| Formula | Symmetry | Method | Result |
|---|---|---|---|
| CrPO4·H2O | C2/c | r²SCAN+U | chromium 3d occupation number per atom 4.0; mean energy of the filled chromium 3d states measured from the valence band edge -2.68 eV; hydrogen 1s occupation number per atom 0.4; mean energy of the filled hydrogen 1s states measured from the valence band edge -8.64 eV; phosphorus 3p occupation number per atom 1.0; mean energy of the filled phosphorus 3p states measured from the valence band edge -5.93 eV |
| hexagonal magnesium iridium phosphide (Mg2Ir12P7) | P-6, #174 | r2SCAN meta-GGA | ρλ product along the least favorable axis 48.9 ×10⁻¹⁶ Ω m² |
| monoclinic yttrium hafnium phosphide (Y5HfP6) | C2/m, #12 | r2SCAN meta-GGA | B0 99 GPa |
| BaScSb | P4/nmm | r²SCAN+rVV10 | ε2^inter(3 eV) 9.9; ε2^inter(5 eV) 7.0 |